Calculated properties

Formula; Symmetry; Method; Volume of the conventional unit cell [Å³]; Number of atoms in the cell
CsFeCrF6; Imma; PBE+U; 600.5; 36